InAlS2 [C2/m]; LDA; cell volume V (16 atoms): 379.6 Å³; volume per atom: 23.73 Å³
rhombohedral CdAl$_4$Sb$_4$S [R3m]; r2SCAN; cell volume V (hexagonal axes, Z = 3): 859.5 Å³